HSE gives Y2Ir2AlGa2 (space group No. 8) a density of states within about 0.4 eV of the Fermi level of 0.389 states/eV per atom.
r2SCAN+rVV10 gives ordered Hf0.25Zr0.25Ti0.5Se0.5Te1.5 (space group No. 6) (1 + 1 superlattice) a density of states within about 0.4 eV of the Fermi level of 0.362 states/eV per atom.
GAM predicts that a Ti substitutional on Hf in HfSb2 (hafnium diantimonide) (space group No. 140) (1 in 8) has a density of states within about 0.4 eV of the Fermi level of 0.433 states/eV per atom.
TASK gives a Cl substitutional on Te (site 1 of 2) in La4AsTe3 (space group No. 139) (16.7% Cl) a density of states within about 0.4 eV of the Fermi level of 0.536 states/eV per atom.
HSE gives a neutral In-on-Sc antisite in Sc2In2S (space group R-3m) (35-atom cell) a density of states within about 0.4 eV of the Fermi level of 0.445 states/eV per atom.
LDA gives a neutral S vacancy (site 4 of 4) in TaMo2SnS8 (space group P-6m2) (36-atom cell) a density of states within about 0.4 eV of the Fermi level of 0.181 states/eV per atom.
r²SCAN predicts that neutral antisite Ti on the Bi sublattice in TiPd6Bi (space group No. 123) (32-atom cell) has a density of states within about 0.4 eV of the Fermi level of 0.438 states/eV per atom.
GGA-PBEsol gives orthorhombic CaVO3 a density of states within about 0.4 eV of the Fermi level of 0.391 states/eV per atom.
HISS predicts that LaY2O4 (space group Cmcm) (-1.5% biaxial strain in the (001) plane) (remark: doubtful: the average over energy may be far from the value at the Fermi level itself, and can even change the other way) has a density of states within about 0.4 eV of the Fermi level of 0.116 states/eV per atom.
r2SCAN-L gives FeB-type hafnium monosilicide a density of states within about 0.4 eV of the Fermi level of 0.258 states/eV per atom.
HSE12+SOC predicts that LaY2Rh3C6 (space group No. 5) has a density of states within about 0.4 eV of the Fermi level of 0.076 states/eV per atom and an energy of mixing from YRhC2 and LaRhC2 in the Amm2 structure of 15.60 meV/atom.
HSE gives LiFe2B2 (space group No. 139) (on the lattice of MgFe2B2) a density of states within about 0.4 eV of the Fermi level of 0.300 states/eV per atom and a largest spin moment on one atom of 2.508 μB.